Compound	Symmetry	Method	Magnetic moment per formula unit [μB]
BiEu4I5	C2/m, No. 12	r2SCAN+rVV10	0.00
lutetium oxysulfide (Lu2O2S)	P-3m1, No. 164	HSE06	0.00